PBE+D3(BJ) predicts that Mo2S7SeW2 in No. 8 has a volume of the unit cell of 423.5 Å³, a number of formula units Z of 2 and a volume per atom of 17.64 Å³.

SevenNet-l3i5 (machine-learned potential) predicts that GaTaO4 (gallium tantalate) in No. 1 has a unit cell volume of 267.1 Å³ and a number of atoms in the cell of 24.

r2SCAN+rVV10 gives CoSb2Te5 in No. 2 a volume of the unit cell of 1903 Å³ and a number of atoms in the cell of 64.

PET-MAD-S 1.6 (machine-learned potential) gives Cd2Sn2ZnSe5 in R3m a unit cell volume (hexagonal axes, 30 atoms) of 710.2 Å³ and a volume per atom of 23.67 Å³.

rev-vdW-DF2 predicts that GeSbSe in No. 12 has a unit cell volume of 337.1 Å³, a number of formula units Z of 4 and a volume per atom of 28.10 Å³.

r2SCAN+D3(BJ) predicts that Se4Te2Zr3 in No. 12 has a cell volume of 497.5 Å³ and a number of formula units Z of 2.

r2SCAN+rVV10 predicts that Cd2Hg2MgTe5 in No. 8 has a unit-cell volume of 688.0 Å³, a number of atoms in the cell of 20 and a volume per atom of 34.40 Å³.

PET-OMAD-S (machine-learned potential) gives VC (vanadium carbide) in No. 194 a conventional cell volume of 41.28 Å³, a number of formula units Z of 2 and a volume per atom of 10.32 Å³.

GGA-PBEsol predicts that Sc4NSe3 in Cmmm has a volume of the conventional unit cell (Z = 2) of 279.6 Å³ and a volume per atom of 17.47 Å³.

SevenNet-0 (machine-learned potential) predicts that Cr (chromium) in No. 223 has a conventional cell volume of 93.92 Å³ and a number of atoms in the cell of 8.

GGA-PBE gives NaCl-type yttrium phosphide a conventional cell volume of 182.3 Å³ and a number of atoms in the cell of 8.

r2SCAN+SOC gives InSc3Zn2 in No. 123 a volume of the conventional unit cell of 118.3 Å³ and a number of formula units Z of 1.